Calculated properties

1. AlCo6B6 (Cmmm): r2SCAN meta-GGA conventional cell volume (Z = 2) 211.6 Å³, volume per atom 8.140 Å³
2. Al4Ba2Si3As (P-4m2): PET-MAD-S 1.6 (machine-learned potential) conventional cell volume (10 atoms) 220.8 Å³
3. SnTa5HfSb (Pmm2): r2SCAN meta-GGA conventional cell volume 151.0 Å³, number of formula units Z 1
4. GaAl2In3N6 (C2/m): r2SCAN meta-GGA conventional cell volume 254.7 Å³, number of atoms in the cell 24
5. Ca4Zn2N2AsP (Pm): GGA-PBEsol conventional cell volume 186.6 Å³, number of formula units Z 1, volume per atom 18.66 Å³
6. Ta4GeC3 (P-43m): GGA-PBE conventional cell volume (8 atoms) 131.1 Å³
7. SnSi2 (P-3m1): TPSS conventional cell volume 145.2 Å³, number of formula units Z 2, volume per atom 24.20 Å³
8. In3Y2LaSe6 (C2/m): r2SCAN meta-GGA conventional cell volume 712.6 Å³, number of formula units Z 2
9. InZnBa2 (P4/mmm): GGA-PBEsol conventional cell volume (4 atoms) 137.8 Å³, volume per atom 34.45 Å³
10. RuZrSc (C2/m): r2SCAN meta-GGA conventional cell volume (12 atoms) 241.6 Å³
11. TlY2CuO4 (P-3m1): HSEsol conventional cell volume 125.1 Å³, number of atoms in the cell 8
12. HfZr2B6 (R-3m): GGA-PBEsol conventional cell volume (hexagonal axes, 27 atoms) 269.2 Å³
13. ordered In0.5Ga0.5As0.5P0.5 (P1): PET-OMat-S (machine-learned potential) conventional cell volume (16 atoms) 400.6 Å³
14. spinel Cr2CdO4 (Fd-3m): SCAN conventional cell volume 634.5 Å³, number of formula units Z 8, volume per atom 11.33 Å³
15. CoFe7 (P4/mmm): GGA-PBEsol conventional cell volume 87.46 Å³, number of formula units Z 1, volume per atom 10.93 Å³
16. SnMgO2 (P4/nmm): rVV10 conventional cell volume 141.6 Å³, number of atoms in the cell 8
17. GaCu2AuHf4 (R-3m): HSEsol conventional cell volume (hexagonal axes, Z = 3) 420.7 Å³
18. VMnRb2F8 (P2/c): PBE+U conventional cell volume (Z = 2) 391.9 Å³, volume per atom 16.33 Å³
19. Y2Ge3 (Immm): PET-OMat-S (machine-learned potential) conventional cell volume (10 atoms) 220.5 Å³
20. Na2Mg3P2S (P4/mmm): r2SCAN meta-GGA conventional cell volume 151.1 Å³, number of atoms in the cell 8
21. CdZn2BeSeTe3 (Pm): MACE-MPA-0 (machine-learned potential) conventional cell volume 223.8 Å³, number of atoms in the cell 8, volume per atom 27.98 Å³
22. AlAgMgCaS4 (I-4): GGA-PBEsol conventional cell volume (Z = 2) 372.4 Å³
23. SrKF3 (R3c): r2SCAN meta-GGA conventional cell volume (hexagonal axes) 583.2 Å³, number of atoms in the cell 30, volume per atom 19.44 Å³
24. FeMnMo4B4 (P4/m): GGA-PBEsol conventional cell volume (Z = 1) 102.8 Å³
25. Mo3Zr3GeP2 (P-62m): r2SCAN meta-GGA conventional cell volume 148.6 Å³, number of atoms in the cell 9, volume per atom 16.51 Å³
26. β-Ge3N4 (P63/m): HSE06 hybrid DFT conventional cell volume (14 atoms) 172.1 Å³
27. AlB4N3As2 (R3m): SCAN+rVV10 conventional cell volume (hexagonal axes, Z = 3) 298.7 Å³
28. TaNbWMo3 (Pm): r2SCAN meta-GGA conventional cell volume 98.08 Å³, number of formula units Z 1
29. ordered Sc0.5Al0.5N (C2/m): vdW-DF2 conventional cell volume 256.9 Å³, number of atoms in the cell 24, volume per atom 10.70 Å³
30. delafossite ScCuO2 (R-3m): SevenNet-0 (machine-learned potential) conventional cell volume (hexagonal axes, Z = 3) 156.6 Å³
31. Ag35Se (P-6m2): r2SCAN meta-GGA conventional cell volume 628.6 Å³, number of formula units Z 1
32. Ag3KRb2C6 (C2/m): r2SCAN meta-GGA conventional cell volume 620.4 Å³, number of formula units Z 2